crystal & space group & system & theory & strain along the (11-20) plane normal [%] \\
\hline
hcp iron & P6$_{3}$/mmc & -1.5% biaxial strain in the (11-20) plane & r2SCAN & 1.013 \\